With r2SCAN, we obtain for CPa2Te2 (space group C2/m, no. 12) an E_f of -0.95 eV per atom.
Calculations on As3PS2Te4 (space group Cm, no. 8) with MACE-MPA-0+D3(BJ) (machine-learned potential) yield an E_f of -0.01 eV per atom.
Calculations on CNbPTi (space group P-3m1, no. 164) with r2SCAN yield an E_f of -1.03 eV per atom.
Calculations on KNaNb2O6 (NKN) (space group Pmm2, no. 25) with PBEsol yield an E_f of -2.62 eV per atom.